DFT results

KBC (P63/mmc, #194) was studied in hybrid DFT (HSE06), where its unit cell volume equals 68.85 Å³ and its number of atoms in the cell equals 6. Within DFT (r2SCAN), Ni3Cu (Imm2) is found to have a conventional cell volume of 85.84 Å³ and a number of formula units Z of 2. L12 Pt3Ag was studied in EAM (force field), where its unit cell volume (Z = 1) equals 60.25 Å³. Within MS-B86bl, Cd2HgMgS4 (Pmm2, #25) is found to have a unit cell volume of 203.3 Å³ and a number of formula units Z of 1. MgPbZn4S6 (R3m) was studied in PET-OMat-S (machine-learned potential), where its volume of the conventional unit cell (hexagonal axes, Z = 3) equals 817.7 Å³. BaSn (Cmcm, #63) was studied in DFT (r2SCAN), where its unit cell volume (Z = 4) equals 319.6 Å³. Ta5Nb2 (R-3m, #166) was studied in DFT-PBEsol, where its cell volume V (hexagonal axes, Z = 3) equals 370.0 Å³. Al3PAs2 (I-4m2, #119) was studied in DFT-PBE, where its unit cell volume (Z = 2) equals 274.1 Å³. Within OFR2, FeNi7B4 (Cmm2, #35) is found to have a cell volume V (Z = 2) of 205.3 Å³. TiGaAl (I41/amd, #141) was studied in DFT (LDA), where its volume of the unit cell equals 357.7 Å³ and its number of atoms in the cell equals 24. Within DFT-PBEsol, SnTiO4 (P312, #149) is found to have a cell volume V of 296.4 Å³ and a number of atoms in the cell of 12. Within r2SCAN0, hexagonal Laves phase HfAl2 is found to have a conventional cell volume (Z = 4) of 204.5 Å³ and a volume per atom of 17.04 Å³. VSSe (P-6m2, #187) was studied in PBE+D3(BJ), where its cell volume V equals 106.5 Å³ and its number of formula units Z equals 2. Within MACE-MPA-0 (machine-learned potential), SrCa3Ge2O8 (Pm, #6) is found to have a unit-cell volume of 178.4 Å³, a number of formula units Z of 1 and a volume per atom of 12.74 Å³. Within SevenNet-0 (machine-learned potential), ZrV2N3 (I4/mmm, #139) is found to have a volume of the conventional unit cell of 120.7 Å³, a number of formula units Z of 2 and a volume per atom of 10.06 Å³. AlGaAs2 (Pmn21, #31) was studied in DFT-PBEsol, where its cell volume V (8 atoms) equals 183.9 Å³.